trigonal Rh7IrPt4 in P-3m1; r2SCAN; energy above the convex hull 21 meV atom⁻¹; E_coh per atom 5.67 eV/atom; total DOS at the Fermi energy 1.43 per eV per atom; Sommerfeld parameter γ from the bare DOS at EF 40.3 mJ/(mol K²); volumetric mass density 16.38 g cm⁻³; atomization energy per atom with SOC 5.33 eV/atom
triclinic MgTiO3 in P-1; r2SCAN; heat capacity at 50 K and constant volume 9.0 J/(mol K); heat capacity at 100 K and constant volume 30.0 J/(mol K); heat capacity at 200 K and constant volume 67.5 J/(mol K); heat capacity at 298 K and constant volume 89.5 J/(mol K); heat capacity at 600 K and constant volume 113.5 J/(mol K); heat capacity at 1000 K and constant volume 120.5 J/(mol K) [observed: MgTiO3 (geikielite, R-3): heat capacity 91.9 J/(mol K) (298.15 K)]
trigonal InAlRuO6 in P-31c; r2SCAN; vibrational entropy at 50 K 6.3 J/(mol K); vibrational entropy at 100 K 29.7 J/(mol K); vibrational entropy at 200 K 90.0 J/(mol K); vibrational entropy at 298 K 147.6 J/(mol K); vibrational entropy at 600 K 278.1 J/(mol K); vibrational entropy at 1000 K 387.0 J/(mol K)
2H-NbSe2 in P63/mmc, +3% biaxial strain in the (0001) plane; PBEsol+DMFT; Sommerfeld coefficient 10.290 mJ/(mol K²) [observed: unstrained NbSe2 (P63/mmc): Sommerfeld coefficient 20.49 mJ/(mol K²)]
LiNbO3-type ZnSnO3 in R3c; r2SCAN, quasi-harmonic to first order, at constant pressure, with the electrons' part, if any; CP (r²SCAN, T = 300 K) 98.5 J/(mol K)
tetragonal Ir3Si in I4/mcm; r2SCAN; isobaric heat capacity at 300 K 95.2 J/(mol K); specific heat (300 K) 0.157 J g⁻¹ K⁻¹; electronic specific heat Cel 1.6 J/(mol K)
trigonal VCr3Al2C2 in P3m1; r2SCAN; energy above the convex hull 48 meV atom⁻¹; E_coh per atom 4.93 eV/atom; total DOS at the Fermi energy 0.53 per eV per atom; Sommerfeld parameter γ from the bare DOS at EF 10.08 mJ/(mol K²); volumetric mass density 5.16 g cm⁻³
ZrTi5N6 in C2/m; PBEsol+DMFT at 600 K with a fixed double counting; minimum of the magnetic-ion character at the VBM and at the CBM (DMFT, 0 if gapless or if the gap is set by a wide band) 0.00 %; electronic heat capacity coefficient by DMFT 13.4 mJ/(mol K²)
orthorhombic LiAgCu4Ga2S8 in Amm2, external pressure of 15 GPa; PBEsol+DMFT; Sommerfeld coefficient 21.98 mJ/(mol K²)
a-B0.708N0.292:H (28 at.% H, density 2.017 g/cm³); r2SCAN+rVV10 (remark: a learned potential made the glass); vibrational contribution to the entropy at 300 K 0.711 k_B per atom; zero-point energy per atom 180 meV atom⁻¹
monoclinic Sr2NbN3 in C2/c; r2SCAN; vibrational entropy at 50 K 13.2 J/(mol K); vibrational entropy at 100 K 45.6 J/(mol K); vibrational entropy at 200 K 105.0 J/(mol K); vibrational entropy at 298 K 150.0 J/(mol K); vibrational entropy at 600 K 242.4 J/(mol K); vibrational entropy at 1000 K 315.6 J/(mol K)
orthorhombic TaCoP in Pnma; PBEsol+DMFT; Sommerfeld coefficient 6.243 mJ/(mol K²)
rhombohedral Rh2AgSn4 in R-3m; r2SCAN; energy above the convex hull 59 meV atom⁻¹; E_coh per atom 4.12 eV/atom; total DOS at the Fermi energy 0.38 per eV per atom; Sommerfeld parameter γ from the bare DOS at EF 6.23 mJ/(mol K²); volumetric mass density 8.82 g cm⁻³; energy of formation including the spin-orbit interaction -0.285 eV/atom
tetragonal Fe5SiB2 in I4/mcm; r2SCAN; isobaric heat capacity at 300 K 166.4 J/(mol K); specific heat (300 K) 0.506 J g⁻¹ K⁻¹; electronic specific heat Cel 3.2 J/(mol K)
HfPd3Ga2 in P-3m1; r2SCAN; energy above the convex hull 68 meV atom⁻¹; E_coh per atom 4.73 eV/atom; total DOS at the Fermi energy 0.39 per eV per atom; Sommerfeld parameter γ from the bare DOS at EF 5.46 mJ/(mol K²); volumetric mass density 11.22 g cm⁻³; energy of formation including the spin-orbit interaction -0.667 eV/atom
tetragonal MgHf2Rh3 in P4/mmm; r2SCAN; energy above the convex hull 25 meV atom⁻¹; E_coh per atom 6.02 eV/atom; total DOS at the Fermi energy 0.47 per eV per atom; Sommerfeld parameter γ from the bare DOS at EF 6.72 mJ/(mol K²); volumetric mass density 11.52 g cm⁻³; energy of formation including the spin-orbit interaction -0.900 eV/atom
tetragonal TaNb4Ni4P4 in I4/m; r2SCAN; energy above the convex hull 0.0 meV atom⁻¹; E_coh per atom 5.98 eV/atom; total DOS at the Fermi energy 0.40 per eV per atom; Sommerfeld parameter γ from the bare DOS at EF 12.3 mJ/(mol K²); volumetric mass density 8.76 g cm⁻³; energy of formation including the spin-orbit interaction -0.918 eV/atom
orthorhombic V12CoAl3 in Pmmm; r2SCAN; energy above the convex hull 79 meV atom⁻¹; E_coh per atom 4.64 eV/atom; total DOS at the Fermi energy 1.15 per eV per atom; Sommerfeld parameter γ from the bare DOS at EF 43.5 mJ/(mol K²); volumetric mass density 5.87 g cm⁻³
orthorhombic FeCo in Amm2; PBEsol+DMFT; Sommerfeld coefficient 14.102 mJ/(mol K²)
tetragonal ordered VW0.5Mo0.5 in P4/mmm; r2SCAN; energy above the convex hull 5 meV atom⁻¹; E_coh per atom 5.84 eV/atom; total DOS at the Fermi energy 0.70 per eV per atom; Sommerfeld parameter γ from the bare DOS at EF 3.30 mJ/(mol K²); volumetric mass density 11.05 g cm⁻³; energy of formation including the spin-orbit interaction -0.100 eV/atom
Ti2Cu in I4/mmm; r2SCAN; energy above the convex hull 0.0 meV atom⁻¹; E_coh per atom 4.54 eV/atom; total DOS at the Fermi energy 0.45 per eV per atom; Sommerfeld parameter γ from the bare DOS at EF 3.15 mJ/(mol K²); volumetric mass density 5.80 g cm⁻³
hexagonal IrBe in P-6m2; r2SCAN, harmonic, at constant volume; lattice specific heat at 298 K in the harmonic approximation (r2SCAN) 41.4 J/(mol K)
VWC2 in Imm2; PBEsol+DMFT; Sommerfeld coefficient 10.120 mJ/(mol K²)
Zr3RhN in Cmcm; r2SCAN, harmonic; first phonon band gap edge ratio from r2SCAN (upper/lower, 1 when there is no gap) 1.53; phonon zero-point energy computed with the r2SCAN functional 40.4 meV atom⁻¹; harmonic vibrational entropy at 298 K from r2SCAN 143.0 J/(mol K)
CaY3Mg8 in P3m1; r2SCAN; energy above the convex hull 7 meV atom⁻¹; E_coh per atom 2.45 eV/atom; total DOS at the Fermi energy 0.76 per eV per atom; Sommerfeld parameter γ from the bare DOS at EF 21.6 mJ/(mol K²); volumetric mass density 2.61 g cm⁻³
orthorhombic MgPt2Ge in Cmcm; r2SCAN; energy above the convex hull 48 meV atom⁻¹; E_coh per atom 4.90 eV/atom; total DOS at the Fermi energy 0.23 per eV per atom; Sommerfeld parameter γ from the bare DOS at EF 2.16 mJ/(mol K²); volumetric mass density 12.56 g cm⁻³; energy of formation including the spin-orbit interaction -0.623 eV/atom
rhombohedral SrHfBi2 in R-3m; r2SCAN+rVV10; energy above the convex hull 0.0 meV atom⁻¹; E_coh per atom 4.10 eV/atom; total DOS at the Fermi energy 0.18 per eV per atom; Sommerfeld parameter γ from the bare DOS at EF 1.68 mJ/(mol K²); volumetric mass density 9.04 g cm⁻³; energy of formation including the spin-orbit interaction -0.657 eV/atom
La6AgAl in I4/mmm; r2SCAN; energy above the convex hull 40 meV atom⁻¹; E_coh per atom 3.91 eV/atom; total DOS at the Fermi energy 0.90 per eV per atom; Sommerfeld parameter γ from the bare DOS at EF 17.04 mJ/(mol K²); volumetric mass density 6.35 g cm⁻³
orthorhombic KHoMo2O8 in Pbcn; r2SCAN; vibrational entropy at 50 K 28 J/(mol K); vibrational entropy at 100 K 86 J/(mol K); vibrational entropy at 200 K 192 J/(mol K); vibrational entropy at 298 K 275 J/(mol K); vibrational entropy at 600 K 451 J/(mol K); vibrational entropy at 1000 K 595 J/(mol K)
monoclinic Pd7Te3 in C2/m; r2SCAN; energy above the convex hull 102 meV atom⁻¹; E_coh per atom 3.77 eV/atom; total DOS at the Fermi energy 0.58 per eV per atom; Sommerfeld parameter γ from the bare DOS at EF 13.7 mJ/(mol K²); volumetric mass density 10.45 g cm⁻³; energy of formation including the spin-orbit interaction -0.202 eV/atom
Mo2N3 in Cm; PBEsol+DMFT; Sommerfeld coefficient 0.465 mJ/(mol K²)
monoclinic Fe2SN3 in Pm; PBEsol+DMFT; Sommerfeld coefficient 34.452 mJ/(mol K²)